{"formula": "Hg3CrO5", "sg": "Pca21", "xc": "r2SCAN+U", "heat of formation [eV atom⁻¹]": -1.01}
{"formula": "AuAl7", "sg": "Fm-3m", "xc": "r²SCAN", "heat of formation [eV atom⁻¹]": -0.07}
{"formula": "monoclinic Bi1 Pd1 Sc1 Se3", "sg": "P21/m, No. 11", "xc": "r2SCAN+rVV10", "hull distance [meV atom⁻¹]": 92, "cohesive energy [eV atom⁻¹]": 4.19, "ρ [g cm⁻³]": 7.25, "formation energy E_f calculated with spin–orbit coupling (SOC) [eV atom⁻¹]": -0.936}
{"formula": "Tm2SnTe", "sg": "I41/amd", "xc": "Boltzmann equation in r2SCAN+rVV10", "Wigner coherence term as a fraction of the total lattice thermal conductivity at 300 K (r2SCAN, Boltzmann transport) [%]": 1.36, "mean ratio of phonon line width to phonon frequency at 300 K (DFT-BTE, r2SCAN) [%]": 0.55}
{"formula": "trigonal Al1 Hf2 Pd4 Zn1", "sg": "P-3m1, No. 164", "xc": "r²SCAN", "number of 5d electrons per hafnium atom in filled states": 2.8, "centre of gravity of the occupied Hf 5d states with respect to the Fermi energy [eV]": -2.69, "number of 4d electrons per palladium atom in filled states": 9.3, "centre of gravity of the occupied Pd 4d states with respect to the Fermi energy [eV]": -3.87, "number of 3d electrons per zinc atom in filled states": 10, "centre of gravity of the occupied Zn 3d states with respect to the Fermi energy [eV]": -7.41}
{"formula": "monoclinic At6 Gd1 Sb1", "sg": "C2, No. 5", "case": "121Sb Mössbauer resonance", "xc": "r2SCAN+rVV10", "isomer shift at Sb nuclei (InSb standard) [mm/s]": -7.68, "antimony nuclear quadrupole coupling e²Qq [mm/s]": 0.68, "Vzz at the Sb nucleus [×10²¹ V/m²]": -1.54, "ηQ(Sb)": 0.37}
{"formula": "Pa3As4", "sg": "I-43d", "xc": "r²SCAN", "calculated bandgap energy [eV]": 0.00}
{"formula": "tetragonal Li2 Na1 S4 V1", "sg": "I-42m, No. 121", "xc": "r²SCAN", "electron DOS effective mass [mₑ]": 2.8, "effective density of states in the conduction band at 300 K [cm⁻³]": 1.2e+20, "energy separation to the next conduction band [eV]": 0.00, "mh* [mₑ]": 1.7, "valence-band density-of-states effective mass [mₑ]": 2.6, "effective density of states in the valence band at 300 K [cm⁻³]": 1e+20}
{"formula": "beta-K2CO3", "case": "conduction electrons", "xc": "r2SCAN + SOC", "maximum S²σ/τ at 300 K [×10¹⁰ W/(m K² s)]": 3.3, "maximum S²σ/τ at 600 K [×10¹⁰ W/(m K² s)]": 9.0, "maximum S²σ/τ at 900 K [×10¹⁰ W/(m K² s)]": 16}
{"formula": "tetragonal Ba2 Bi1 Ca2 N1 Sb1", "sg": "I4mm, No. 107", "xc": "r2SCAN+rVV10", "width of the hyperbolic region [eV]": 0.00, "absorptive part ε2 of the interband dielectric function averaged from 800 to 2500 nm": 6.2}
{"formula": "RbSnP", "sg": "P63mc", "xc": "r2SCAN+rVV10", "average QTAIM atomic volume of Rb [Å3]": 28.9, "average QTAIM atomic volume of Sn [Å3]": 33.0, "average QTAIM atomic volume of P [Å3]": 30.8}
{"formula": "monoclinic Ag5 F2", "sg": "C2/m, No. 12", "xc": "r²SCAN", "Re(ε) at 633 nm": 2.0, "imaginary part of the relative permittivity at 633 nm": 6.5}